DFT results

[r²SCAN+U] rhombohedral TiNb3O6 in #148: heat capacity at 50 K and constant volume = 15 J/(mol K), heat capacity at 100 K and constant volume = 63 J/(mol K), heat capacity at 200 K and constant volume = 147 J/(mol K), heat capacity at 298 K and constant volume = 190 J/(mol K), heat capacity at 600 K and constant volume = 231 J/(mol K), heat capacity at 1000 K and constant volume = 243 J/(mol K)
[r²SCAN] rhombohedral CaSnB2S6 in #148: lattice vibrational entropy at 50 K = 27 J/(mol K), lattice vibrational entropy at 100 K = 85 J/(mol K), lattice vibrational entropy at 200 K = 185 J/(mol K), lattice vibrational entropy at 298 K = 261 J/(mol K), lattice vibrational entropy at 600 K = 415 J/(mol K), lattice vibrational entropy at 1000 K = 537 J/(mol K)
[PET-MAD, harmonic, at constant volume, on a structure that the potential relaxed and DFT didn't] monoclinic Zn3GaN3 in #14: constant-volume heat capacity CV at 298 K (MLIP, harmonic approximation) = 139.3 J/(mol K)
[r²SCAN] monoclinic Sc3PTe in #11: energy above the convex hull = 55 meV/atom, atomisation energy per atom = 4.79 eV atom⁻¹, density of states at the Fermi level = 0.53 per eV per atom, unrenormalized Sommerfeld coefficient γ0 = 6.25 mJ/(mol K²), D_calc = 4.47 g/cm^3, E_form (SOC) = -1.233 eV atom⁻¹
[r²SCAN+rVV10] monoclinic La3ScSb4 in #13: energy above the convex hull = 50 meV/atom, atomisation energy per atom = 4.88 eV atom⁻¹, density of states at the Fermi level = 0.09 per eV per atom, unrenormalized Sommerfeld coefficient γ0 = 1.76 mJ/(mol K²), D_calc = 6.07 g/cm^3, E_form (SOC) = -1.377 eV atom⁻¹
[PBEsol+DMFT] tetragonal Ni6AlS2 in #107: Sommerfeld coefficient γ = 18.972 mJ/(mol K²)
[r²SCAN] Zr5IrCu4 in P4/mmm: energy above the convex hull = 80 meV/atom, atomisation energy per atom = 5.39 eV atom⁻¹, density of states at the Fermi level = 0.62 per eV per atom, unrenormalized Sommerfeld coefficient γ0 = 14.6 mJ/(mol K²), D_calc = 8.59 g/cm^3, E_form (SOC) = -0.273 eV atom⁻¹
[r²SCAN, harmonic] orthorhombic Nd3NiGa10 in #47: harmonic vibrational entropy at 298 K from r2SCAN = 518 J/(mol K), highest q = 0 phonon frequency from the analytic part of the r2SCAN dynamical matrix = 268 cm⁻¹, frequency of the leading phonon instability in r²SCAN (negative, 0 if no mode is unstable) = 0 cm⁻¹, r2SCAN wavenumber of the lowest Γ-point optical phonon (negative when imaginary) = 41 cm⁻¹, ⟨ωph⟩ (r2SCAN) = 145 cm⁻¹, zero-point energy (r2SCAN) = 27.0 meV/atom
[r²SCAN] tetragonal Y2IrAu3Al4 in #115: energy above the convex hull = 69 meV/atom, atomisation energy per atom = 4.81 eV atom⁻¹, density of states at the Fermi level = 0.48 per eV per atom, unrenormalized Sommerfeld coefficient γ0 = 11.3 mJ/(mol K²), D_calc = 9.39 g/cm^3, E_form (SOC) = -0.843 eV atom⁻¹
[r²SCAN] hexagonal CuMg2Se3 in #193: energy above the convex hull = 112 meV/atom, atomisation energy per atom = 3.42 eV atom⁻¹, density of states at the Fermi level = 0.39 per eV per atom, unrenormalized Sommerfeld coefficient γ0 = 5.58 mJ/(mol K²), D_calc = 4.55 g/cm^3
[r²SCAN] orthorhombic Ba2Y(CO3)2F3 in #60: lattice vibrational entropy at 50 K = 27 J/(mol K), lattice vibrational entropy at 100 K = 90 J/(mol K), lattice vibrational entropy at 200 K = 213 J/(mol K), lattice vibrational entropy at 298 K = 307 J/(mol K), lattice vibrational entropy at 600 K = 501 J/(mol K), lattice vibrational entropy at 1000 K = 664 J/(mol K)
[r²SCAN+rVV10] glassy B2O3-SiO2-CaO (molar ratio 52.7:35.1:12.2) (remark: a learned potential made the glass): vibrational entropy at room temperature = 1.66 k_B per atom, E_ZPE = 120 meV/atom
[r²SCAN] monoclinic Hf3N4 in #12: lattice vibrational entropy at 50 K = 11.2 J/(mol K), lattice vibrational entropy at 100 K = 39.2 J/(mol K), lattice vibrational entropy at 200 K = 93.8 J/(mol K), lattice vibrational entropy at 298 K = 141.4 J/(mol K), lattice vibrational entropy at 600 K = 245.0 J/(mol K), lattice vibrational entropy at 1000 K = 329.7 J/(mol K)
[r²SCAN+U] cubic MgCo2O4 in #227: lattice vibrational entropy at 50 K = 2.1 J/(mol K), lattice vibrational entropy at 100 K = 11.2 J/(mol K), lattice vibrational entropy at 200 K = 46.2 J/(mol K), lattice vibrational entropy at 298 K = 85.4 J/(mol K), lattice vibrational entropy at 600 K = 182.7 J/(mol K), lattice vibrational entropy at 1000 K = 266.0 J/(mol K)
[PBEsol+DMFT] hexagonal Ti2Si in #189: Sommerfeld coefficient γ = 3.963 mJ/(mol K²)
[r²SCAN] Sc2Rh2Ga3Al in Cm: energy above the convex hull = 103 meV/atom, atomisation energy per atom = 4.71 eV atom⁻¹, density of states at the Fermi level = 0.59 per eV per atom, unrenormalized Sommerfeld coefficient γ0 = 11.20 mJ/(mol K²), D_calc = 6.64 g/cm^3
[r²SCAN+rVV10] rhombohedral Ba2PdCu in #160: energy above the convex hull = 14 meV/atom, atomisation energy per atom = 3.55 eV atom⁻¹, density of states at the Fermi level = 0.96 per eV per atom, unrenormalized Sommerfeld coefficient γ0 = 9.08 mJ/(mol K²), D_calc = 5.11 g/cm^3
[r²SCAN, quasi-harmonic to first order, at constant pressure, with the electrons' part, if any] beta-HfMo2O8 in #15: Cp(300 K) from r2SCAN = 200 J/(mol K)
[r²SCAN+rVV10] glassy Al2O3-SnO2-In2O3 (molar ratio 28.1:51.9:20) (remark: a learned potential made the glass): vibrational entropy at room temperature = 2.16 k_B per atom, E_ZPE = 74.6 meV/atom
[PBEsol+DMFT] tetragonal ZrTaNi2Ge4 in #99: Sommerfeld coefficient γ = 20.624 mJ/(mol K²)
[PBEsol+DMFT] tetragonal SrCuRhSb2 in #129: Sommerfeld coefficient γ = 5.645 mJ/(mol K²)
[PBEsol+DMFT] tetragonal BaRuIrAs2 in #119, (100) surface plane, 8.2-Å-thick slab: Sommerfeld coefficient γ = 9.350 mJ/(mol K²)
[r²SCAN] tetragonal Ba9Sr2Ca in #123: energy above the convex hull = 13 meV/atom, atomisation energy per atom = 2.01 eV atom⁻¹, density of states at the Fermi level = 0.85 per eV per atom, unrenormalized Sommerfeld coefficient γ0 = 24.1 mJ/(mol K²), D_calc = 3.17 g/cm^3
[PBEsol+DMFT] monoclinic Co2Se3 in #11: Sommerfeld coefficient γ = 8.580 mJ/(mol K²)